At the r²SCAN with HSE06 band edges level, MoSb/a-SiO2 (remark: a learned potential made the glass; doubtful) shows a hole barrier of 4.794 eV. According to r2SCAN, VAl12 (space group Im-3, #204) has a density of 2.92 g/cm³, an energy above competing phases of 35 meV/atom, a cohesive energy of 3.74 eV/atom and a states at Fermi level of 0.43 per eV per atom. At the SevenNet-l3i5 (machine-learned potential) level, Ba2PtAu (space group Amm2, #38) shows a lowest optical phonon at the zone centre (negative if imaginary) of 40.32 cm⁻¹. At the r²SCAN with HSE06 band edges level, a Br_S center in AgPS (space group Pnma, #62) (optimal growth conditions for forming the defect) shows a formation energy with Fermi level at valence band top (charge +1) of 0.93 eV, a formation energy with Fermi level at valence band top (charge 0) of 1.34 eV and a formation energy with Fermi level at valence band top (charge -1) of 1.93 eV. At the r²SCAN+U level, LiCuFeO4 (space group Imma, #74) shows a mean electron effective mass of 2.70 m_e. According to r²SCAN shifted to the HSE06 gap, Na2InO2F (space group Pmmn, #59) has a refractive index at 589 nm (along a) of 1.79, a refractive index at 589 nm (along b) of 1.74 and a refractive index at 589 nm (along c) of 1.73. According to r²SCAN+rVV10, Pt2RhSe6 (space group C2/m, #12) has a mean Bader basin volume (Pt) of 17.9 Å³, a mean Bader basin volume (Rh) of 15.5 Å³ and a mean Bader basin volume (Se) of 21.6 Å³. According to PBEsol+SOC, U3RuRh2Sn3 (space group P-6, #174) (biaxially strained by +0.5% in the (0001) plane) has a calculated band gap of 0.00 eV.